Simulation summary

Within DD-RSH-CAM, a S vacancy defect in Pt2KS3 [R-3m] is found to have a transition level ε(2+/1+) measured down from the CBM of 2.42 eV, a transition level ε(1+/0) measured from the VBM of 0.52 eV, a donor ionization energy (1+/0) of 1.98 eV, an acceptor ionization energy (0/1−) of 2.08 eV and a transition level ε(0/1−) measured down from the CBM of 0.42 eV.
Electron transport in AlAgSiS4 [I-4] was studied in HSE06 + spin-orbit coupling, where its peak thermoelectric power factor per relaxation time at 300 K for a thermopower magnitude of 100 μV/K or more equals 7.0 ×10¹⁰ W/(m K² s).